Ba11Sb10 (space group Immm)
functional: r2SCAN+rVV10
nearest-neighbour Sb–Sb distance: 2.77 Å
first-neighbor distance r(Ba–Sb): 3.29 Å